First-principles data

We ran r2SCAN on CoIr2Se4 (Fd-3m) and found that its maximum local magnetic moment is 2.18 Bohr magnetons, its spontaneous magnetization is 0.00 T and its energy of the lowest non-ferromagnetic order relative to the ferromagnetic state is -93 meV per magnetic atom.

We ran r2SCAN on CoPt2Al2 (I4/mmm) and found that its maximum local magnetic moment is 1.00 Bohr magnetons, its spontaneous magnetization is 0.00 T, its absolute spin polarisation at the Fermi level is 0.00 % and its energy of the lowest non-ferromagnetic order relative to the ferromagnetic state is -8 meV per magnetic atom.

We ran r2SCAN on Fe3Co4Ga (P4/mmm, No. 123) and found that its maximum local magnetic moment is 3.07 Bohr magnetons, its spontaneous magnetization is 1.90 T, its absolute spin polarisation at the Fermi level is 80 % and its energy of the lowest non-ferromagnetic order relative to the ferromagnetic state is 240.8 meV per magnetic atom.

We ran PBE0 on Li31MnO8SeCl15 (P4mm) (remark: the magnetic order is undecided) and found that its maximum local magnetic moment is 4.02 Bohr magnetons and its spontaneous magnetization is 0.08 T.

We ran r2SCAN on SnNb16V15O80 (Cm, No. 8) (remark: the magnetic order is undecided) and found that its maximum local magnetic moment is 0.05 Bohr magnetons, its spontaneous magnetization is 0.00 T and its absolute spin polarisation at the Fermi level is 39 %.

We ran r2SCAN on NaLa3Tl4 (Im-3m, No. 229) and found that its maximum local magnetic moment is 0.13 Bohr magnetons, its spontaneous magnetization is 0.04 T, its absolute spin polarisation at the Fermi level is 26 % and its energy of the lowest non-ferromagnetic order relative to the ferromagnetic state is 6 meV per magnetic atom.

When (H3O)PbFe5(HSO4)6(SO4)6 (P1, No. 1) is calculated with r²SCAN+U+rVV10 (remark: the magnetic order is undecided), the maximum local magnetic moment is 4.04 Bohr magnetons.

When SrFe4Si2P2 (I4/mmm, No. 139) is calculated with r2SCAN, the maximum local magnetic moment is 1.36 Bohr magnetons, the spontaneous magnetization is 0.00 T, the absolute spin polarisation at the Fermi level is 0.00 % and the energy of the lowest non-ferromagnetic order relative to the ferromagnetic state is -63 meV per magnetic atom.

We ran revTPSS on CrNi4 (I4/m) and found that its maximum local magnetic moment is 0.95 Bohr magnetons, its spontaneous magnetization is 0.00 T, its absolute spin polarisation at the Fermi level is 0.00 % and its energy of the lowest non-ferromagnetic order relative to the ferromagnetic state is -8.9 meV per magnetic atom.

We ran r2SCAN on BeMnS2 (R3m, No. 160) and found that its maximum local magnetic moment is 3.98 Bohr magnetons, its spontaneous magnetization is 0.00 T and its energy of the lowest non-ferromagnetic order relative to the ferromagnetic state is -214 meV per magnetic atom.

We ran r2SCAN on Ti2CuC (P63/mmc, No. 194) (remark: the magnetic order is undecided) and found that its maximum local magnetic moment is 0.09 Bohr magnetons, its spontaneous magnetization is 0.11 T, its absolute spin polarisation at the Fermi level is 27 % and its energy of the lowest non-ferromagnetic order relative to the ferromagnetic state is 2 meV per magnetic atom.

When W5O12 (P213, No. 198) is calculated with r²SCAN+U, the maximum local magnetic moment is 1.39 Bohr magnetons, the spontaneous magnetization is 0.00 T and the energy of the lowest non-ferromagnetic order relative to the ferromagnetic state is -17.7 meV per magnetic atom.

We ran r²SCAN+U+rVV10 on Bi2Fe2O5 (Pna21, No. 33) and found that its maximum local magnetic moment is 3.33 Bohr magnetons, its spontaneous magnetization is 0.00 T and its energy of the lowest non-ferromagnetic order relative to the ferromagnetic state is -26 meV per magnetic atom.

When Cu3ZrO5 (P63/mmc, No. 194) is calculated with r2SCAN (remark: the magnetic order is undecided), the maximum local magnetic moment is 0.06 Bohr magnetons, the spontaneous magnetization is 0.02 T, the absolute spin polarisation at the Fermi level is 20 % and the energy of the lowest non-ferromagnetic order relative to the ferromagnetic state is 1 meV per magnetic atom.

When scheelite-type lithium gadolinium molybdate (I-4, No. 82) is calculated with r²SCAN+U (remark: the magnetic order is undecided), the maximum local magnetic moment is 6.89 Bohr magnetons, the spontaneous magnetization is 0.55 T and the energy of the lowest non-ferromagnetic order relative to the ferromagnetic state is 0.0 meV per magnetic atom.

When CaTiVCoCu (P4/nmm, No. 129) is calculated with r2SCAN, the maximum local magnetic moment is 1.59 Bohr magnetons, the spontaneous magnetization is 0.00 T, the absolute spin polarisation at the Fermi level is 0.00 % and the energy of the lowest non-ferromagnetic order relative to the ferromagnetic state is -11 meV per magnetic atom.